DFT results

r²SCAN gives Sc3Pd2In4 (space group No. 174) a volume of 20.4 Å³/atom.
PBEsol predicts that a slab model of the (110) surface of W3GeSi5 (≈9 Å thick, Ge → Sn substitution at the outermost Ge sites) has a mean distance to the nearest neighbour of 2.529 Å, a height between the outermost atoms of 8.224 Å and a distance from a replaced site to the nearest atom of the rest of the film of 2.742 Å.
PBE0 predicts that Y8TcSi7O28 (space group No. 1) (remark: the magnetic order is undecided) has a magnetic moment of 0.02 μB/atom.
HSE06 predicts that Cs2UBr5Cl (space group No. 107) has a sizes of the largest moments within atomic spheres (U) of 1.87 μB.
r²SCAN predicts that W2Al5 (space group P4/mbm) has an interband ε2 (0.5 eV) of 65, an interband ε2 (0.75 eV) of 60, an interband ε2 (1 eV) of 37, an interband ε2 (1.25 eV) of 36, an interband ε2 (1.5 eV) of 28 and an interband ε2 (2 eV) of 20.
r2SCAN+U gives Ra2TiTaO6 (space group No. 139) a sizes of spin moments (with spin-orbit coupling, Ti) of 0.69 μB.
PBEsol+DMFT gives BaNiGa2 (space group No. 166) a largest lasting moment of a d shell in the paramagnet of 0.056 μB, a largest instantaneous moment of a d shell of 0.968 μB and a mass enhancement of the quasiparticles of 1.084.
In the lab, AgTe (Pnma) shows a band gap of 0.73 eV (orthorhombic). CAM-B3LYP gives empressite (AgTe) (r2SCAN+rVV10 optimized structure) a calculated band gap of 3.07 eV.
HSE06 predicts that KAsSeS (space group No. 9) has a calculated least direct gap of 2.27 eV and a calculated band gap with spin-orbit coupling of 2.24 eV.
r²SCAN gives Y15Si9C (space group No. 186) a bulk modulus of 74 GPa.
LDA predicts that Ir4Al5 (space group No. 2) (remark: doubtful: it includes the strain energy of another functional's geometry) has a formation energy of -0.62 eV/atom.
r²SCAN gives Ce8CoGa3 (space group No. 186) a states at the Fermi level per eV per atom of its element (Ce 5d) of 0.52, a states at the Fermi level per eV per atom of its element (Ce 4f) of 1.36, a states at the Fermi level per eV per atom of its element (Co 3d) of 0.20, a states at the Fermi level per eV per atom of its element (Ga 4s) of 0.017 and a states at the Fermi level per eV per atom of its element (Ga 4p) of 0.23.